First-principles data

Q: What does DFT-r2SCAN give for Co₂NiPt (P4/mmm)?
A: The d(log moment)/d(log volume) is 0.48 and the B is 224 GPa.

Task: estimate the DFT-r2SCAN result for Ti₆PdSn₂ (P6̄2m).
Answer: d(log moment)/d(log volume) 4.09 and B 114 GPa

Task: estimate the DFT-r2SCAN result for Ba₁₂CaAg₆ (Im3̄).
Answer: d(log moment)/d(log volume) -0.44 and B 12.9 GPa

Q: What does r2SCAN+U give for CuMg6MnO8 (P4/mmm)?
A: The d(log moment)/d(log volume) is 0.11 and the B is 169 GPa.

Q: What does DFT-r2SCAN give for CrNb2Se4 (C2/m)?
A: The d(log moment)/d(log volume) is 0.64 and the B is 79.6 GPa.

Task: estimate the DFT-r2SCAN result for ScZrTi₂As₂ (I4mm).
Answer: d(log moment)/d(log volume) 1.53 and B 127 GPa

Q: What does DFT-r2SCAN give for Mn₃B₂ (P4/mbm)?
A: The d(log moment)/d(log volume) is 1.29 and the B is 250 GPa.